First-principles data

crystal	space group	theory	result
Cu3Sn2Sb (copper tin antimonide)	P63/mmc	r2SCAN	cell volume V 226.2 Å³; number of formula units Z 2
GeSi3O8	Fmm2	r2SCAN	volume of the conventional unit cell 879.4 Å³; number of formula units Z 4
marcasite LiO2	-	r2SCAN	cell volume (Z = 2) 53.70 Å³
KAlBiH (potassium aluminum bismuth hydride)	P3m1	r2SCAN50	cell volume V 102.7 Å³; number of formula units Z 1
CuAu-ordered GaAlN2	P-4m2	PBEsol	unit cell volume 43.66 Å³; number of formula units Z 1
intermetallic Pt4Zn3Al	I4/mmm	r2SCAN	cell volume V (16 atoms) 226.7 Å³; volume per atom 14.17 Å³
Cs2MoO4 (cesium molybdenum oxide)	Pnma	r2SCAN	volume of the conventional unit cell (28 atoms) 758.8 Å³
NaCuRu2O6 (sodium copper ruthenium oxide)	C2/m	r2SCAN+rVV10	unit cell volume (20 atoms) 251.6 Å³
La3Os3O11	Pn-3	r2SCAN	volume of the unit cell 840.5 Å³; number of formula units Z 4; volume per atom 12.36 Å³
intermetallic CuBi	Pmma	r2SCAN+D3(BJ)	unit cell volume (8 atoms) 171.3 Å³; volume per atom 21.41 Å³
intermetallic Sc2Ti2Ir3	C2/m	r2SCAN	volume of the conventional unit cell 245.5 Å³; number of atoms in the cell 14
half-Heusler ZrPdSn	-	r2SCAN	unit-cell volume (12 atoms) 256.9 Å³
intermetallic ZrRu2In	Cmmm	PBEsol	cell volume 132.2 Å³; number of atoms in the cell 8; volume per atom 16.52 Å³
In2O2Te	I4/mmm	r2SCAN	unit cell volume 177.5 Å³; number of formula units Z 2
ZrVSi (zirconium vanadium silicide)	P4/nmm	r2SCAN	volume of the conventional unit cell (6 atoms) 97.92 Å³
In3ScO6 (indium scandium oxide)	R3	PBE	unit cell volume (hexagonal axes, 30 atoms) 387.4 Å³; volume per atom 12.91 Å³